{"formula": "SrS3O10", "sg": "P1", "xc": "a learned potential, harmonic, at constant volume, on a structure that the potential relaxed and DFT didn't", "harmonic heat capacity at 298 K by a learned potential [J/(mol K)]": 220}
{"formula": "CsCl-type LuAu", "xc": "PET-OMAD-S (machine-learned potential)", "mean linear thermal expansion coefficient at 300 K [10⁻⁶/K]": 14.98, "mean Grüneisen parameter at 300 K": 2.240, "heat capacity at constant pressure at 300 K [J/(mol K)]": 50.88, "entropy at 298.15 K [J/(mol K)]": 109.20}
{"formula": "PbZrF8", "sg": "P-4", "case": "temperature: 300", "xc": "PET-MAD, anharmonic (SCPH), at 300 K, on a structure that the potential relaxed and DFT didn't", "volume at 300 K by SCPH in a learned potential [Å³ per atom]": 11.47, "vibrational entropy at 300 K by SCPH in a learned potential [J/(mol K)]": 225}
{"formula": "barium cadmium arsenide (BaCd4As12)", "sg": "Im-3", "xc": "a learned potential, quasi-harmonic to first order, at constant pressure, on a structure that the potential relaxed and DFT didn't", "heat capacity at constant pressure at 300 K by a learned potential [J/(mol K)]": 415}
{"formula": "L10 AuCu", "sg": "P4/mmm", "case": "at 6 GPa", "xc": "DFT-PBEsol", "lowest optical phonon at the zone centre (negative if imaginary) [cm⁻¹]": 165.7, "mean linear thermal expansion coefficient at 300 K [10⁻⁶/K]": 11.42, "mean Grüneisen parameter at 300 K": 2.378, "heat capacity at constant pressure at 300 K [J/(mol K)]": 49.48, "entropy at 298.15 K [J/(mol K)]": 76.72, "expt.": "AuCu (phase not stated) at ambient pressure: heat capacity = 11.9 cal/(mol K) (298.15 K), standard entropy = 19.1 cal/(mol K) (298.15 K); AuCu (ordered, face-centred tetragonal, P4/mmm) at ambient pressure: linear thermal expansion coefficient = 13.3 10⁻⁶/K (293 K)"}
{"formula": "LiRhIn2", "sg": "Fm-3m", "xc": "PET-OMAD-S (machine-learned potential)", "lowest optical phonon at the zone centre (negative if imaginary) [cm⁻¹]": 139.0, "mean linear thermal expansion coefficient at 300 K [10⁻⁶/K]": 15.08, "mean Grüneisen parameter at 300 K": 1.900, "heat capacity at constant pressure at 300 K [J/(mol K)]": 95.28, "entropy at 298.15 K [J/(mol K)]": 140.12}
{"formula": "WRu2Al intermetallic", "sg": "Fm-3m", "xc": "PET-OMAD-S (machine-learned potential)", "lowest optical phonon at the zone centre (negative if imaginary) [cm⁻¹]": 157.5, "mean linear thermal expansion coefficient at 300 K [10⁻⁶/K]": 8.263, "mean Grüneisen parameter at 300 K": 2.339, "heat capacity at constant pressure at 300 K [J/(mol K)]": 94.04, "entropy at 298.15 K [J/(mol K)]": 124.36}
{"formula": "Nb3AsTe3", "sg": "P6_3/m", "case": "element: Te", "xc": "a learned potential, harmonic, on a structure that the potential relaxed and DFT didn't", "ratio of the lowest phonon gap's upper edge to its lower (1 if there is no gap) by a learned potential": 1.03, "zero-point energy by a learned potential [meV per atom]": 30.3, "vibrational entropy at 298 K by a learned potential [J/(mol K)]": 237.3, "mean frequency of Te's vibrations by a learned potential [cm⁻¹]": 132, "root-mean-square displacement of Te along one axis at 298 K by a learned potential [Å]": 0.075}
{"formula": "barium lead fluoride (BaPb2F6)", "sg": "Immm", "case": "temperature: 300", "xc": "self-consistent phonons (a learned potential corrected by r2SCAN, on DFT's structure as the potential relaxed it when warm)", "lowest static frequency in the superlattice at 300 K by SCPH in a potential corrected to r2SCAN [cm⁻¹]": 21, "static frequency of the softest mode that doubles the cell at 300 K by SCPH in a potential corrected to r2SCAN [cm⁻¹]": 34, "static frequency of the lowest optical mode at Γ at 300 K by SCPH in a potential corrected to r2SCAN [cm⁻¹]": 44, "anharmonicity σ at 300 K by SCPH in a potential corrected to r2SCAN": 0.40, "vibrational free energy at 300 K by SCPH in a potential corrected to r2SCAN [meV per atom]": -27.6, "vibrational entropy at 300 K by SCPH in a potential corrected to r2SCAN [J/(mol K)]": 315.0}
{"formula": "Ca8Si17O36F12", "sg": "P2", "xc": "a learned potential, harmonic, on a structure that the potential relaxed and DFT didn't", "ratio of the lowest phonon gap's upper edge to its lower (1 if there is no gap) by a learned potential": 1.12, "zero-point energy by a learned potential [meV per atom]": 89.8, "vibrational entropy at 298 K by a learned potential [J/(mol K)]": 1183}
{"formula": "LiCa4B3O9", "sg": "P1", "xc": "a learned potential, harmonic, on a structure that the potential relaxed and DFT didn't", "ratio of the lowest phonon gap's upper edge to its lower (1 if there is no gap) by a learned potential": 1.2, "zero-point energy by a learned potential [meV per atom]": 89.9, "vibrational entropy at 298 K by a learned potential [J/(mol K)]": 280}
{"formula": "cesium lead fluoride (Cs3Pb2F7)", "sg": "Cmc2_1", "xc": "a learned potential, harmonic, at constant volume, on a structure that the potential relaxed and DFT didn't", "harmonic heat capacity at 298 K by a learned potential [J/(mol K)]": 284}
{"formula": "cesium rubidium platinum phosphide (CsRbPtP2)", "sg": "Cmcm", "case": "element: Rb", "xc": "r2SCAN+rVV10, harmonic", "ratio of the lowest phonon gap's upper edge to its lower (1 if there is no gap) by r2SCAN": 1.28, "zero-point energy by r2SCAN [meV per atom]": 27.0, "vibrational entropy at 298 K by r2SCAN [J/(mol K)]": 215.0, "mean frequency of Rb's vibrations by r2SCAN [cm⁻¹]": 70, "mean force constant of Rb by r2SCAN [N/m]": 27, "root-mean-square displacement of Rb along one axis at 0 K by r2SCAN [Å]": 0.0566}
{"formula": "ZnCoTe2O6", "sg": "P2_1/c", "xc": "PET-OMat, harmonic (on a structure that the potential relaxed and DFT didn't)", "ratio of the lowest phonon gap's upper edge to its lower (1 if there is no gap) by a learned potential": 1.24, "zero-point energy by a learned potential [meV per atom]": 54.2, "vibrational entropy at 298 K by a learned potential [J/(mol K)]": 244, "harmonic heat capacity at 298 K by a learned potential [J/(mol K)]": 206}
{"formula": "thallium lutetium oxide (TlLuO2)", "sg": "R-3m", "xc": "r2SCAN+rVV10, harmonic, at constant volume", "harmonic heat capacity at 298 K by r2SCAN [J/(mol K)]": 86.0}
{"formula": "zinc-blende SiGe", "sg": "F-43m", "xc": "DFT-PBEsol", "mean linear thermal expansion coefficient at 300 K [10⁻⁶/K]": 4.349, "mean Grüneisen parameter at 300 K": 0.628, "heat capacity at constant pressure at 300 K [J/(mol K)]": 43.22, "entropy at 298.15 K [J/(mol K)]": 51.14}
{"formula": "gadolinium manganese osmium hydride (GdMnOsH6)", "sg": "F-43m", "case": "element: H", "xc": "PBEsol, harmonic, at constant volume", "harmonic heat capacity at 298 K by PBEsol [J/(mol K)]": 125.1}
{"formula": "ottemannite Sn2S3", "case": "temperature: 300", "xc": "self-consistent phonons (a learned potential corrected by r2SCAN+rVV10, on DFT's structure as the potential relaxed it when warm)", "vibrational entropy at 300 K by SCPH in a potential corrected to r2SCAN [J/(mol K)]": 166.0, "temperature from which it is stable by SCPH in a potential corrected to r2SCAN [K]": 0.0}
{"formula": "Na2AuSn", "sg": "F-43m", "xc": "DFT-PBEsol", "lowest optical phonon at the zone centre (negative if imaginary) [cm⁻¹]": 68.37, "mean linear thermal expansion coefficient at 300 K [10⁻⁶/K]": 35.15, "mean Grüneisen parameter at 300 K": 2.379, "heat capacity at constant pressure at 300 K [J/(mol K)]": 104.64, "entropy at 298.15 K [J/(mol K)]": 177.48}
{"formula": "sudburyite (PdSb)", "xc": "PET-OMAD-S (machine-learned potential)", "lowest optical phonon at the zone centre (negative if imaginary) [cm⁻¹]": 89.35, "mean linear thermal expansion coefficient at 300 K [10⁻⁶/K]": 12.38, "thermal expansion coefficient across the c axis at 300 K [10⁻⁶/K]": 8.424, "thermal expansion coefficient along the c axis at 300 K [10⁻⁶/K]": 20.30, "mean Grüneisen parameter at 300 K": 2.084, "heat capacity at constant pressure at 300 K [J/(mol K)]": 49.58}
{"formula": "cesium sodium sulfide (CsNaS)", "sg": "P4/nmm", "case": "element: Na", "xc": "PBEsol, harmonic", "ratio of the lowest phonon gap's upper edge to its lower (1 if there is no gap) by PBEsol": 1.14, "zero-point energy by PBEsol [meV per atom]": 23.5, "vibrational entropy at 298 K by PBEsol [J/(mol K)]": 125.4, "mean frequency of Na's vibrations by PBEsol [cm⁻¹]": 168, "mean force constant of Na by PBEsol [N/m]": 41, "root-mean-square displacement of Na along one axis at 0 K by PBEsol [Å]": 0.0703}
{"formula": "lithium hafnium titanium nitride (LiHf2TiN4)", "sg": "I-4m2", "xc": "PBEsol, quasi-harmonic to first order, at constant pressure", "heat capacity at constant pressure at 300 K by PBEsol [J/(mol K)]": 156.8}
{"formula": "tungsten technetium antimonide (WTcSb)", "sg": "F-43m", "xc": "r2SCAN, quasi-harmonic to first order, at constant pressure", "heat capacity at constant pressure at 300 K by r2SCAN [J/(mol K)]": 71.1}
{"formula": "magnesium nickel oxide (MgNi4O5)", "sg": "I4/m", "xc": "PET-OMat, quasi-harmonic to first order, at constant pressure (on a structure that the potential relaxed and DFT didn't)", "heat capacity at constant pressure at 300 K by a learned potential [J/(mol K)]": 207}